DFT results

At the r2SCAN+SOC level, electrons in AlSiP3 (Pnma) (remark: The undoped crystal's own electrons and holes change the coefficient by 10 μV/K or more up to 10¹⁸ per cm³ at 600 K and up to 10¹⁹ at 900 K, and the second set's often at heavier doping and lower temperature too. Those values hang on the gap, and on giving electrons and holes the same relaxation time. r2SCAN usually makes a gap too narrow. HSE06 gives these bands a gap of 0.87 eV) shows a maximum PF/τ at 300 K of 4.7 ×10¹⁰ W/(m K² s), a maximum PF/τ at 600 K of 13 ×10¹⁰ W/(m K² s) and a maximum PF/τ at 900 K of 24 ×10¹⁰ W/(m K² s).
At the r2SCAN level, Ba2Mg3In5 (Ibam) shows a formation energy per atom of -0.4 eV atom⁻¹.
At the r2SCAN+rVV10 with HSE06 band edges level, Fm-3m YH2(111) on Fm-3m ZrO2(111), fit 2 (remark: this method failed a lab check: a barrier's change between two metals on one substrate) shows a Schottky barrier Φn of 0.270 eV and a Schottky barrier Φp of 4.73 eV.
According to PBEsol, Ag5Cu4Ge2Sb (P3m1) has a cell volume per atom of 16 Å³ per atom.
According to BLYP, a neutral Zn vacancy (5-fold site) in Ca2Zn3Ga4Sn (P-4m2) (30-atom cell) has a density of states within about 0.4 eV of the Fermi energy of 0.321 states/eV per atom.
According to HSE06, Li_Zn in ZnCd2Se2S (Cmc21) has a (0/-1) acceptor level above the valence band of 0.09 eV and a (0/-1) acceptor level below the conduction band of 1.93 eV.
According to PBEsol, Al3BAs4 (Cm) (on the lattice of Ga3BAs4) has a calculated direct gap Eg,dir of 0.798 eV.
At the r2SCAN level, neutral V_P in gamma-BaP2O6 (4e (0.21, 0.7, 0.58), P-rich environment) shows an unrelaxed formation energy E_f of 15.53 eV and a change in net magnetisation of 1 μ_B.
At the r2SCANh level, Ti2AlO5 (Cmc21) shows a largest atom-resolved magnetic moment of 0.56 μ_B, a μ_0M_s of 0.00 T and an energy of the lowest non-ferromagnetic order relative to the ferromagnetic state of -8 meV per magnetic atom.
According to r2SCAN, SnTiMn2 (Fm-3m) has a L* (CIELAB colour) of 77, a CIELAB red-green coordinate a* of 3, a CIE b* of 5 and a CIELAB chroma C* of 6.
According to r2SCAN, InBa2O3F (P4/nmm) (-1% (001) biaxial strain) has a lowest optical phonon frequency at Γ (imaginary shown as negative) of 41.56 1/cm, a direction-averaged optical dielectric constant of 3.596, a n∞ (orientational average) of 1.896 and a refractive index difference ne − no of -0.044.
According to r2SCAN+rVV10, Pa2Na3KSe6 (C2/m) has a number of electrons in occupied 3p states per K atom of 6.0, a band center ε_3p − E_VBM of occupied K states of -13.81 eV, a number of electrons in occupied 6d states per Pa atom of 2.4, a number of electrons in occupied 5f states per Pa atom of 1.8, a band center ε_5f − E_VBM of occupied Pa states of -0.98 eV and a number of electrons in occupied 4p states per Se atom of 4.7.